{"formula": "ScMg2BiO6", "sg": "No. 146", "xc": "r2SCAN", "electron eff. mass (ab plane) [m0]": 0.62, "m_e*[001] [m0]": 0.73}
{"formula": "RuCuRbF6", "sg": "No. 15", "xc": "r2SCAN", "m_e*[001] [m0]": 9.2}
{"formula": "ThLi4Se4", "sg": "No. 12", "xc": "r2SCAN", "electron m* (∥ b) [m0]": 0.64, "m_e* along a [m0]": 1.3}
{"formula": "PdZn2Tl3F9", "sg": "No. 164", "xc": "r2SCAN", "electron eff. mass (ab plane) [m0]": 2.7}
{"formula": "YLaNa2Te4", "sg": "No. 10", "xc": "r2SCAN+rVV10", "effective mass of electrons at an angle of 2° to the crystallographic a axis [m0]": 0.48, "electron m* (∥ b) [m0]": 0.49, "effective electron mass at 2° to the ab-plane normal [m0]": 0.68}
{"formula": "C4H6O6", "sg": "No. 2", "xc": "r2SCAN+rVV10", "electron effective mass at 4° from [011] [m0]": 0.85, "effective mass of electrons at an angle of 6° to the crystallographic a axis [m0]": 8.3, "electron effective mass at 25° from [01−1] [m0]": 29}
{"formula": "La3(BO3)S3", "sg": "P-1", "xc": "r2SCAN", "electron effective mass at 9° from the b axis [m0]": 0.48, "effective electron mass at 9° to the a* axis [m0]": 0.56, "effective electron mass along c* [m0]": 43}
{"formula": "InPb2TlF8", "sg": "No. 10", "xc": "r2SCAN", "effective electron mass at 24° to the a* axis [m0]": 0.64, "electron effective mass at 10° from [10−1] [m0]": 1.1, "electron m* (∥ b) [m0]": 1.6}
{"formula": "UCs6O6", "sg": "No. 148", "xc": "r2SCAN+rVV10", "electron eff. mass (ab plane) [m0]": 41}
{"formula": "monoclinic WGd2O6", "xc": "r2SCAN", "electron effective mass at 12° from the c axis [m0]": 2.9, "effective electron mass at 12° to the a* axis [m0]": 9.7, "electron m* (∥ b) [m0]": 18}
{"formula": "Sc4Cu4K2S9", "sg": "No. 12", "xc": "r2SCAN", "electron m* (∥ b) [m0]": 0.42, "m_e* along a [m0]": 2.6}
{"formula": "NaAcSe2", "sg": "R-3m", "xc": "r2SCAN+rVV10", "electron eff. mass (ab plane) [m0]": 0.51, "m_e*[001] [m0]": 0.55}